DFT results

Cu3P [P63/mmc] by r²SCAN+rVV10 -> volume of the unit cell 98.88 Å³, number of atoms in the cell 8
CoPd<sub>2</sub>Ge<sub>5</sub>Sb<sub>3</sub> [P1, no. 1] by PBEsol -> conventional cell volume (Z = 1) 214.5 Å³, volume per atom 19.50 Å³
Mg<sub>2</sub>YVO<sub>6</sub> (magnesium yttrium vanadium oxide) [Cc, no. 9] by PBE -> volume of the conventional unit cell 508.6 Å³, number of atoms in the cell 40, volume per atom 12.71 Å³
CrFe<sub>2</sub>Al intermetallic [F-43m, no. 216] by PBEsol (remark: doubtful) -> volume of the unit cell 184.5 Å³, number of formula units Z 4
ScAlTe<sub>3</sub> (scandium aluminum telluride) [Ama2, no. 40] by r²SCAN+rVV10 -> volume of the conventional unit cell (Z = 4) 667.8 Å³
rhombohedral Sb [R-3m] by r²SCAN+D3(BJ)-ATM -> unit cell volume (hexagonal axes, 6 atoms) 184.4 Å³, volume per atom 30.74 Å³
SnPbGe<sub>2</sub>CSi<sub>3</sub> [Pm, no. 6] by SOGGA -> unit cell volume 170.7 Å³, number of formula units Z 1
AuZn<sub>3</sub> intermetallic [P-6m2, no. 187] by AM05 -> cell volume V (Z = 1) 59.74 Å³
VMnGa intermetallic [P6<sub>3</sub>/mmc, no. 194] by r²SCAN -> volume of the unit cell 85.38 Å³, number of formula units Z 2
WVO4 [I41md] by PBEsol -> volume of the unit cell (24 atoms) 248.0 Å³
VB (vanadium boride) [Fm-3m, no. 225] by RPBE -> unit cell volume 80.15 Å³, number of formula units Z 4
B2Al4P5As [P3m1] by r²SCANh -> conventional cell volume (Z = 1) 214.1 Å³, volume per atom 17.84 Å³